Compound & Space group & Theory & Constant-volume heat capacity at 50 K [J/(mol K)] & Constant-volume heat capacity at 100 K [J/(mol K)] & Constant-volume heat capacity at 200 K [J/(mol K)] & Constant-volume heat capacity at 298 K [J/(mol K)] & Constant-volume heat capacity at 600 K [J/(mol K)] & Constant-volume heat capacity at 1000 K [J/(mol K)] \\
\hline
monoclinic BaCaCrF$_7$ & P2/c, no. 13 & r2SCAN+U & 45 & 108 & 181 & 212 & 239 & 245 \\